Simulation summary

Task: estimate the r2SCAN result for Au4 In2 La1 Sc1 [R-3m, no. 166].
Answer: field gradient Vzz (Sc) 0.57 ×10²¹ V/m², field gradient's asymmetry (Sc) 0.00, quadrupole coupling size (Sc) 3.04 MHz, highest NQR line (Sc) 0.652 MHz and field gradient Vzz (In) 0.68 ×10²¹ V/m²

Task: estimate the LDA result for Cu1 Pt8 [I4/mmm, no. 139].
Answer: calculated band gap 0.00 eV

Task: estimate the r2SCAN result for Cu2 La2 Pd3 [Cmcm, no. 63].
Answer: wavelength (dip in reflectance) 480 nm and reflectance (dip in reflectance) 45 %

Q: What does r2SCAN+rVV10 give for ordered MnTe0.5Se1.5 [P-3m1, no. 164]?
A: The plasma frequency is 2.79 eV, the rms Fermi velocity is 4.31 ×10⁵ m/s, the resistivity times mean free path is 29.8 ×10⁻¹⁶ Ω m², the lowest plasma frequency is 2.45 eV, the highest plasma frequency is 2.94 eV and the resistivity times mean free path along best axis is 26.3 ×10⁻¹⁶ Ω m².

Q: What does r2SCAN give for Ge8 Mn9 Pd10 [R3, no. 146]?
A: The density is 8.72 g/cm³, the energy above competing phases is 27 meV/atom, the cohesive energy is 4.14 eV/atom and the states at Fermi level is 0.33 per eV per atom.

Q: What does r2SCAN+rVV10 shifted to the HSE06 gap give for Pb1 Sr5 Te6 [C2/m, no. 12]?
A: The onset of direct absorption at 1 per μm is 3.25 eV, the calculated onset above band gap is 0.52 eV, the onset of direct absorption at 10 per μm is 3.58 eV, the direct absorption at 589 nm is 0.00 per μm and the efficiency of an ideal solar cell 0.5 μm thick by direct absorption is 2.1 %.

Task: estimate the r2SCAN+rVV10 result for Cs2 Li2 Se4 Ti1 [C222, no. 21].
Answer: bulk over shear modulus 1.54, longitudinal sound speed 3.06 km/s, transverse sound speed 1.81 km/s, mean sound speed 2.00 km/s, Debye temperature 192 K and minimum lattice thermal conductivity 0.39 W/(m K)

Q: What does HSE06 + SOC give for hole carriers in As1 Mg3 N1 [P4/mbm, no. 127]?
A: The highest power factor over relaxation time (with a coefficient of at least 100 microvolt per K, 300 K) is 4.8 ×10¹⁰ W/(m K² s) and the highest power factor over relaxation time (with a coefficient of at least 100 microvolt per K, 600 K) is 18 ×10¹⁰ W/(m K² s).

Q: What does r2SCAN give for K3Ra2AmO6 [C2/m]?
A: The effective density of valence states at 300 K is 4.8e+20 per cm³, the distance to the next valence band of its spin is 0.01 eV and the distance to the valence top of the other spin is 0.90 eV.

Task: estimate the GW (G0W0 from r2SCAN) result for lithiotantite (LiTa3O8).
Answer: calculated band gap 5.65 eV

Q: What does r2SCAN+rVV10 give for LaGd3O4Br4 [Amm2]?
A: The Neel temperature is 2.2 K, the mean field temperature is 11 K, the Curie Weiss temperature is -18 K, the magnon bandwidth is 1.0 meV and the fastest magnon speed is 0.22 km/s.

Task: estimate the r2SCAN+rVV10 result for MnGe2Te4 [R-3m] (remark: metallic, and in good metals electrons carry most of the heat).
Answer: bulk over shear modulus 1.80, longitudinal sound speed 3.13 km/s, transverse sound speed 1.77 km/s, mean sound speed 1.97 km/s, Debye temperature 195 K and minimum lattice thermal conductivity 0.41 W/(m K)

Task: estimate the r2SCAN result for Ge1 Ni1 Sr1 [C2/m, no. 12].
Answer: permittivity at 633 nm (ε1) -1.8 and permittivity at 633 nm (ε2) 11

Task: estimate the r2SCAN and HSE06 result for Ca1 Cu3 O12 Sn4 [Im-3, no. 204].
Answer: electronic permittivity 4.24, ionic permittivity 14.0, refractive index 2.06, birefringence 0.000, reflectance below the gap 0.120 and electronic polarisability 27.9 Å³ per formula unit

Task: estimate the PBEsol result for a mercury-on-gallium substitution (site 2 of 2) in As1 Ga6 N3 P2 [C222, no. 21] (Hg doping level: 8.33%).
Answer: net spin moment of the cell 0.924 μB and largest spin moment on one atom 0.125 μB

Task: estimate the r2SCAN+rVV10 result for Ba3 Pt1 Se2 [Immm, no. 71].
Answer: bulk over shear modulus 1.82, longitudinal sound speed 3.41 km/s, transverse sound speed 1.92 km/s, mean sound speed 2.14 km/s, Debye temperature 195 K and minimum lattice thermal conductivity 0.38 W/(m K)

Q: What does PBEsol + SOC give for Ca2 Pd1 Pt2 [Immm, no. 71]?
A: The plasma energy is 3.3 eV, the root mean square Fermi speed is 0.50 ×10⁶ m/s, the states of both spins at Fermi level is 0.35 per eV per atom, the electron phonon coupling lambda is 0.20, the transport electron phonon coupling is 0.18 and the phonon energy below which half of the transport coupling lies is 11 meV.

Q: What does HSE06 give for neutral interstitial hydrogen in Ba1 La1 Sb1 [I4/mmm, no. 139] (periodic cell with 30 atoms)?
A: The density of states within about 0.4 eV of the Fermi level is 0.856 states/eV per atom.

Q: What does r2SCAN give for Ac1 Mg2 N4 V1 [Pmn21, no. 31]?
A: The field gradient Vzz (Mg) is -1.05 ×10²¹ V/m², the field gradient's asymmetry (Mg) is 0.90, the quadrupole coupling size (Mg) is 5.06 MHz, the highest NQR line (Mg) is 1.36 MHz, the field gradient Vzz (Ac) is 23.4 ×10²¹ V/m² and the field gradient's asymmetry (Ac) is 0.40.

Task: estimate the DSH result for C6 Cu3 Li1 Na2 [R32, no. 155] (using the Na2LiAu3C6 cell parameters).
Answer: onset of strong absorption (10 per μm) 5.010 eV, reflectance at 589 nm 7.797 %, refractive index at 589 nm 1.775, extinction coefficient at 589 nm 0.000, refractive index at 193 nm 1.721 and extinction coefficient at 193 nm 0.704

Task: estimate the r2SCAN result for Ca1 Fe1 Ge1 [P4/nmm, no. 129].
Answer: formation energy -0.41 eV per atom

Task: estimate the r2SCAN result for Nb1 Sc6 Te2 [P-62m, no. 189].
Answer: permittivity at 633 nm (ε1) -3.5 and permittivity at 633 nm (ε2) 20

Task: estimate the r2SCAN result for Al7 N8 Y1 [Cm, no. 8].
Answer: volume 11.3 Å³ per atom

Task: estimate the r2SCAN with HSE06 band edges result for a vanadium-on-rhodium substitution in O6 Rh1 Sr2 Ta1 [I4/m, no. 87] (in the growth limit that most favours this defect).
Answer: formation energy with Fermi level at valence band top (charge +1) -0.22 eV, formation energy with Fermi level at valence band top (charge 0) 1.52 eV and formation energy with Fermi level at valence band top (charge -1) 4.12 eV

Task: estimate the r2SCAN result for the (100) face of C1 Mn3 Zn1 [Pm-3m, no. 221] (MnZn-terminated, with Mn2C beneath).
Answer: work function 4.05 eV

Task: estimate the r2SCAN result for scheelite-type rubidium metaperiodate.
Answer: electron Frohlich coupling 4.20, electron polaron binding 121 meV, electron polaron mass 2.0 m_e and mean longitudinal polar phonon 27 meV

Q: What does r2SCAN give for Ag1 In2 Mg5 Rh2 [P4/mbm, no. 127]?
A: The reflectance (450 nm) is 59 %, the reflectance (550 nm) is 65 %, the reflectance (633 nm) is 69 % and the reflectance (650 nm) is 69 %.

Q: What does r2SCAN give for Ru7 Sb6 Ti4 [Im-3m, no. 229]?
A: The quadrupole coupling size (Sb) is 2.67 MHz and the highest NQR line (Sb) is 0.802 MHz.

Q: What does r2SCAN with HSE06 band edges give for tantalum on the strontium site in O9 Sr4 Ta2 [P63/m, no. 176] (Wyckoff site 2b, x = 0, y = 0, z = 0, growth conditions minimizing the defect formation energy) (remark: From another starting structure this defect rearranged the whole cell, so a lower form exists, its energies are upper limits, and its levels may be wrong)?
A: The formation energy with Fermi level at valence band top (charge -3) is 19.91 eV.

Task: estimate the r2SCAN+rVV10 result for InSn2Bi [Pmmn].
Answer: plasma frequency 7.29 eV, rms Fermi velocity 11.4 ×10⁵ m/s, resistivity times mean free path 11.0 ×10⁻¹⁶ Ω m², lowest plasma frequency 6.89 eV, highest plasma frequency 7.73 eV and resistivity times mean free path along best axis 9.81 ×10⁻¹⁶ Ω m²

Task: estimate the r2SCAN result for Rh4PdAl5 [P4/mmm].
Answer: interband ε2 (0.5 eV) 44, interband ε2 (0.75 eV) 55, interband ε2 (1 eV) 32, interband ε2 (1.25 eV) 20, interband ε2 (1.5 eV) 16 and interband ε2 (2 eV) 11

Task: estimate the GAM result for the (100) face of Al2 Ca1 Te4 [P4/nbm, no. 125] (12.0 Å thin film).
Answer: surface electron affinity 3.96 eV